First-principles data

1. CdS in P4/nmm, no. 129: r2SCAN+rVV10 D<sub>calc</sub> 5.54 g cm⁻³, decomposition energy (negative if stable) 182 meV/atom, crystal binding energy relative to isolated atoms 2.81 eV per atom; vs experiment: CdS (P63mc): cohesive energy 538 kJ/mol (heats of formation); CdS (phase not stated): density 4.82 g/cm³ (single crystal, hexagonal, class 6mm)